Calculated properties

We ran DFT-r2SCAN on the molybdenum tungsten nitride MoWN₂ in Pmm2 and found that its volume of the conventional unit cell is 40.57 Å³ and its number of formula units Z is 1.
When Pb₂Cd₂S₃Se in R3̄m is calculated with DFT-HSE06, the volume of the conventional unit cell (hexagonal axes) is 572.8 Å³ and the number of formula units Z is 3.
We ran DFT-r2SCAN on Nd2IrAg in P21/m and found that its volume of the conventional unit cell is 198.3 Å³ and its number of formula units Z is 2.
We ran BLYP on the magnesium lanthanum nickel arsenide MgLaNi₂As₂ in P3̄m1 and found that its volume of the conventional unit cell is 113.8 Å³ and its number of formula units Z is 1.
When vanadium(III) oxyhydroxide (VO(OH)) in P2₁/c is calculated with r2SCAN+rVV10, the volume of the conventional unit cell (Z = 4) is 129.4 Å³.
We ran DFT-r2SCAN on hexagonal lanthanum oxysulphide and found that its volume of the conventional unit cell is 99.01 Å³, its number of formula units Z is 1 and its volume per atom is 19.80 Å³.
We ran DFT-PBE on the lithium silver copper antimonide Li₄AgCuSb₂ in R3m and found that its volume of the conventional unit cell (hexagonal axes) is 412.1 Å³, its number of atoms in the cell is 24 and its volume per atom is 17.17 Å³.
When the tantalum aluminum carbide Ta₂Al₃C₄ in P6₃/mmc is calculated with MACE-MPA-0 (machine-learned potential), the volume of the conventional unit cell (18 atoms) is 202.8 Å³.
When WAl4 in Cm is calculated with DFT-r2SCAN, the volume of the conventional unit cell is 475.2 Å³ and the number of atoms in the cell is 30.
We ran DFT-r2SCAN on Pd2CuAg in P4/mmm and found that its volume of the conventional unit cell (Z = 1) is 58.52 Å³.
When the indium copper oxide InCu₃O₂ in R3̄m is calculated with MACE-MPA-0 (machine-learned potential) (remark: doubtful: it relaxed to a cell whose proportions differ from the given one's by over 8%), the volume of the conventional unit cell (hexagonal axes) is 287.7 Å³, the number of atoms in the cell is 18 and the volume per atom is 15.98 Å³.
When AlCu3 in P-6m2 is calculated with EAM (force field), the volume of the conventional unit cell (Z = 1) is 52.03 Å³ and the volume per atom is 13.01 Å³.